Formula & Space group & Theory & Result \\
\hline
orthorhombic ZnMg₂SrF₈ & Cmmm & r2SCAN & C11 189 GPa; C12 20.7 GPa; C13 87.3 GPa; C22 175 GPa; C23 34.4 GPa; C33 164 GPa \\
monoclinic Ag₃P₂O₈ & P2₁/c & r2SCAN & C44 20.3 GPa; C55 17.1 GPa; C66 38.2 GPa; C15 0.1 GPa; C25 -2.2 GPa; C35 5.6 GPa \\
ZrGaSi & Cmcm & r2SCAN & C44 80.6 GPa; C55 131 GPa; C66 90.7 GPa \\
rhombohedral Ga₄Ni₂CoCa & R-3m & r2SCAN & C11 208 GPa; C12 76.1 GPa; C13 38.1 GPa; C33 127 GPa; C44 46.9 GPa; C14 -25.8 GPa \\